Formula & Symmetry & Theory & Result \\
\hline
Rb2KFeF6 & Fm-3m & the calculation of magnetocrystalline anisotropy (cubic symmetry alone, to second order) & MAE per unit volume K in r2SCAN with self-consistent spin-orbit coupling 0.00 MJ/m³; MAE per magnetic atom (r2SCAN, self-consistent) 0.000 meV; magnetic anisotropy field μ₀H_K calculated self-consistently with r²SCAN 0.0 T; self-consistent r2SCAN energy-product limit 0 kJ/m³; self-consistent r2SCAN magnetic hardness parameter 0.00 \\
manganese bismuth telluride & R$\bar{3}$m & r2SCAN with spin-orbit coupling, self-consistent & MAE per unit volume K in r2SCAN with self-consistent spin-orbit coupling 0.11 MJ/m³; MAE per magnetic atom (r2SCAN, self-consistent) 0.157 meV \\